Computed values

At the r²SCAN level, Ni<sub>5</sub>Sc (space group Cmmm) shows a magnetic moment of 2.06 μB/formula unit.